DFT results

Crystal	Symmetry	Case	Functional	Remark	Result
V12MnSn3	Pmmm	-	r²SCAN	-	E above hull 53 meV/atom; crystal binding energy relative to isolated atoms 4.40 eV per atom; DOS(E_F) 0.84 per eV per atom; bare Sommerfeld coefficient 31.5 mJ/(mol K²); mass density 7.28 g/cm^3; ΔH_f (incl. SOC) -0.086 eV per atom
Ag3PdCl8	R-3m	-	r2SCAN+rVV10	-	E above hull 42 meV/atom; crystal binding energy relative to isolated atoms 2.64 eV per atom; DOS(E_F) 0.62 per eV per atom; bare Sommerfeld coefficient 17.6 mJ/(mol K²); mass density 4.12 g/cm^3
B4 Mn1 Nb1	P6/mmm, no. 191	-	r²SCAN	-	E above hull 32 meV/atom; crystal binding energy relative to isolated atoms 6.28 eV per atom; DOS(E_F) 0.28 per eV per atom; bare Sommerfeld coefficient 3.96 mJ/(mol K²); mass density 6.16 g/cm^3
Ge2 Mg2 Rh3	R3m, no. 160	-	r²SCAN	-	E above hull 59 meV/atom; crystal binding energy relative to isolated atoms 4.49 eV per atom; DOS(E_F) 0.54 per eV per atom; bare Sommerfeld coefficient 8.96 mJ/(mol K²); mass density 7.73 g/cm^3
NiZn (Zn → In substitution at 2 of 10 Zn sites)	-	-	r²SCAN	-	excess volume relative to the pure elements -9.93 %; ΔH_f -0.2033 eV/atom; energy above the convex hull of competing phases 0.0442 eV/atom
Al5 Ge6 Sr4	Cmc21, no. 36	-	r²SCAN	-	E above hull 79 meV/atom; crystal binding energy relative to isolated atoms 3.68 eV per atom; DOS(E_F) 0.26 per eV per atom; bare Sommerfeld coefficient 9.0 mJ/(mol K²); mass density 4.28 g/cm^3
O13 Ti7	P-1, no. 2	-	r2SCAN+U	-	Cv (T = 50 K) 28 J/(mol K); Cv (T = 100 K) 118 J/(mol K); Cv (T = 200 K) 284 J/(mol K); Cv (T = 298 K) 372 J/(mol K); Cv (T = 600 K) 460 J/(mol K); Cv (T = 1000 K) 484 J/(mol K)
ordered Hg0.25Zn0.75O	Pmn21, no. 31	-	r²SCAN	-	V(300 K) 13.14 A^3/atom; ρ(300 K) 7.28 g/cm^3; bulk modulus without zero-point or thermal effects 134 GPa; incompressibility at 0 K 131 GPa; incompressibility at 300 K 130 GPa; heat capacity C_p at 300 K 41.4 J/(mol K)
Ge1 O7 Sc2 Ti1	Cm, no. 8	-	GGA-PBEsol	-	average linear thermal expansion coefficient at 300 K 2.547 10⁻⁶/K; mode-averaged Grüneisen parameter at T = 300 K 0.446; C_P(T = 300 K) 203.4 J/(mol K); S(298.15 K) 196.6 J/(mol K)
Co1 Ni3 Pt3	R3m, no. 160	-	PBEsol+DMFT	-	electronic heat capacity coefficient 88.76 mJ/(mol K²)
EuBi2S4	Pnma	-	r²SCAN	-	vib. entropy (50 K) 48.3 J/(mol K); vib. entropy (100 K) 114.8 J/(mol K); vib. entropy (200 K) 213.5 J/(mol K); vib. entropy (298 K) 278.6 J/(mol K); vib. entropy (600 K) 397.6 J/(mol K); vib. entropy (1000 K) 485.8 J/(mol K)
AgIn2NiBiSb	C2	at 8 GPa	PBEsol+DMFT	-	electronic heat capacity coefficient 6.012 mJ/(mol K²)
CaRhSn2	Cmcm	-	r²SCAN	-	E above hull 0.0 meV/atom; crystal binding energy relative to isolated atoms 4.21 eV per atom; DOS(E_F) 0.35 per eV per atom; bare Sommerfeld coefficient 3.32 mJ/(mol K²); mass density 7.11 g/cm^3; ΔH_f (incl. SOC) -0.695 eV per atom
Ca1 Cu1 In5	P4/mmm, no. 123	-	r²SCAN	-	E above hull 34 meV/atom; crystal binding energy relative to isolated atoms 2.82 eV per atom; DOS(E_F) 0.38 per eV per atom; bare Sommerfeld coefficient 6.30 mJ/(mol K²); mass density 6.81 g/cm^3
filled skutterudite ThFe4P12	-	-	r²SCAN	-	vib. entropy (50 K) 12 J/(mol K); vib. entropy (100 K) 56 J/(mol K); vib. entropy (200 K) 192 J/(mol K); vib. entropy (298 K) 318 J/(mol K); vib. entropy (600 K) 585 J/(mol K); vib. entropy (1000 K) 794 J/(mol K)
Sc1 Si1 Zr1	P4/nmm, no. 129	-	r²SCAN	-	E above hull 109 meV/atom; crystal binding energy relative to isolated atoms 5.46 eV per atom; DOS(E_F) 0.64 per eV per atom; bare Sommerfeld coefficient 4.53 mJ/(mol K²); mass density 4.43 g/cm^3
IrPd	I41/amd	-	PBEsol+DMFT	-	electronic heat capacity coefficient 5.002 mJ/(mol K²)
Cr1 Ga3 Ni12	P4/mmm, no. 123	-	r²SCAN	-	E above hull 0.0 meV/atom; crystal binding energy relative to isolated atoms 4.45 eV per atom; DOS(E_F) 0.67 per eV per atom; bare Sommerfeld coefficient 25.1 mJ/(mol K²); mass density 9.09 g/cm^3
NiIr5	Cm	-	r²SCAN	-	E above hull 78 meV/atom; crystal binding energy relative to isolated atoms 6.64 eV per atom; DOS(E_F) 1.13 per eV per atom; bare Sommerfeld coefficient 16.02 mJ/(mol K²); mass density 20.51 g/cm^3; ΔH_f (incl. SOC) 0.065 eV per atom
Ga2 Mn1 Ti1	P4/mmm, no. 123	-	r²SCAN	-	E above hull 0.0 meV/atom; crystal binding energy relative to isolated atoms 3.80 eV per atom; DOS(E_F) 0.52 per eV per atom; bare Sommerfeld coefficient 4.92 mJ/(mol K²); mass density 6.75 g/cm^3
Pt3 Sm4 Zn1	Pmm2, no. 25	-	PBEsol+DMFT at 600 K with a fixed double counting	4f levels left out	share of the density of states projected onto magnetic ions at the poorer gap edge in dynamical mean-field theory (0 if there is no gap or a wide band sets it) 0.00 %; electronic heat capacity coefficient by DMFT 11.76 mJ/(mol K²)
Co1 Pt6 Ti1	P4/mmm, no. 123	-	r²SCAN	-	E above hull 0.0 meV/atom; crystal binding energy relative to isolated atoms 5.98 eV per atom; DOS(E_F) 0.72 per eV per atom; bare Sommerfeld coefficient 13.60 mJ/(mol K²); mass density 17.93 g/cm^3; ΔH_f (incl. SOC) -0.525 eV per atom
ordered Sn0.25Ge0.75S	Pm, no. 6	-	r2SCAN+rVV10	-	vib. entropy (50 K) 9.8 J/(mol K); vib. entropy (100 K) 25.6 J/(mol K); vib. entropy (200 K) 51.6 J/(mol K); vib. entropy (298 K) 69.6 J/(mol K); vib. entropy (600 K) 103.0 J/(mol K); vib. entropy (1000 K) 128.2 J/(mol K)
C4H6Mn2O6	P21/c, no. 14	-	r2SCAN+U+rVV10	-	vib. entropy (50 K) 20 J/(mol K); vib. entropy (100 K) 68 J/(mol K); vib. entropy (200 K) 166 J/(mol K); vib. entropy (298 K) 245 J/(mol K); vib. entropy (600 K) 437 J/(mol K); vib. entropy (1000 K) 616 J/(mol K)
Ca1 Sn2 Y2	P4/mbm, no. 127	-	r²SCAN	-	E above hull 87 meV/atom; crystal binding energy relative to isolated atoms 4.13 eV per atom; DOS(E_F) 0.39 per eV per atom; bare Sommerfeld coefficient 4.60 mJ/(mol K²); mass density 5.22 g/cm^3; ΔH_f (incl. SOC) -0.765 eV per atom
Hf4CoAg	P4/mmm	-	r²SCAN	-	E above hull 22 meV/atom; crystal binding energy relative to isolated atoms 5.68 eV per atom; DOS(E_F) 0.54 per eV per atom; bare Sommerfeld coefficient 7.68 mJ/(mol K²); mass density 12.74 g/cm^3; ΔH_f (incl. SOC) -0.171 eV per atom
Ba2Nb5O9	P4/mmm	-	PBEsol+DMFT	-	electronic heat capacity coefficient 9.22 mJ/(mol K²)
Rh1 Ru1 Sc1 Zr1	F-43m, no. 216	-	r²SCAN	-	E above hull 36 meV/atom; crystal binding energy relative to isolated atoms 6.22 eV per atom; DOS(E_F) 0.33 per eV per atom; bare Sommerfeld coefficient 3.08 mJ/(mol K²); mass density 8.33 g/cm^3
Ga1 In1 Sn2 Sr3	Imm2, no. 44	-	r²SCAN	-	E above hull 21 meV/atom; crystal binding energy relative to isolated atoms 3.15 eV per atom; DOS(E_F) 0.28 per eV per atom; bare Sommerfeld coefficient 4.55 mJ/(mol K²); mass density 4.99 g/cm^3; ΔH_f (incl. SOC) -0.700 eV per atom
Ba7CaIr2O12	R32	-	r²SCAN	-	Cv (T = 50 K) 125 J/(mol K); Cv (T = 100 K) 257 J/(mol K); Cv (T = 200 K) 411 J/(mol K); Cv (T = 298 K) 475 J/(mol K); Cv (T = 600 K) 528 J/(mol K); Cv (T = 1000 K) 541 J/(mol K)
Cr1 Fe3 Zr2	R-3m, no. 166	-	PBEsol+DMFT	not the ground state	electronic heat capacity coefficient 68.16 mJ/(mol K²)
Ga2 Mg1 Pt1 Sr1	Imm2, no. 44	-	r²SCAN	-	E above hull 53 meV/atom; crystal binding energy relative to isolated atoms 3.66 eV per atom; DOS(E_F) 0.54 per eV per atom; bare Sommerfeld coefficient 6.40 mJ/(mol K²); mass density 6.94 g/cm^3; ΔH_f (incl. SOC) -0.676 eV per atom